Calculated properties

## Sc$_3$Zn$_8$ (#71)
r2SCAN results
volume of the conventional unit cell (Z = 2): 364.3 Å³
volume per atom: 16.56 Å³